Calculated properties

Within rev-vdW-DF2, Br2Lu2N (P-3m1) is found to have a conventional cell volume (Z = 1) of 104.0 Å³ and a volume per atom of 20.81 Å³.
Within r2SCAN, NaBeSb (P63/mmc) is found to have a volume of the unit cell (Z = 2) of 139.0 Å³ and a volume per atom of 23.16 Å³.
the Ti-Nb-Al compound TiNbAl6 (C2/m) was studied in LDA, where its volume of the unit cell equals 243.9 Å³ and its number of formula units Z equals 2.
Within r2SCAN, W2IrRh (P4/mmm) is found to have a unit cell volume (4 atoms) of 59.07 Å³.
Within MACE-MPA-0 (machine-learned potential), ordered Cd0.5Hg0.5S (Pmc21) is found to have a volume of the unit cell (8 atoms) of 213.7 Å³ and a volume per atom of 26.71 Å³.
Within PBEsol, the Ti-Zn-Bi compound Ti4ZnBi2 (I4/mcm) is found to have a volume of the unit cell (Z = 4) of 535.1 Å³.
Within PBE+D3(BJ), ordered Hf0.5Ti0.5Br4 (P2) is found to have a cell volume (10 atoms) of 307.6 Å³.
Within r2SCAN, B2BaNa2O6Sr (Cm) is found to have a unit cell volume of 308.3 Å³ and a number of formula units Z of 2.